Computed values

Q: What does DFT (r2SCAN) give for Ir8Pd (I4/mmm, No. 139)?
A: The Re(ε) at 633 nm is -28 and the Im(ε) at 633 nm is 37.

Q: What does DFT (r2SCAN) give for BaSr2Pd9 (R-3m)?
A: The Re(ε) at 633 nm is 0.23 and the Im(ε) at 633 nm is 20.

Q: What does DFT (r2SCAN) give for L10 FeNi (P4/mmm)?
A: The Re(ε) at 633 nm is -4.2 and the Im(ε) at 633 nm is 32.

Q: What does DFT (r2SCAN) give for GaNSnY4 (Cmcm, No. 63)?
A: The Re(ε) at 633 nm is -0.48 and the Im(ε) at 633 nm is 15.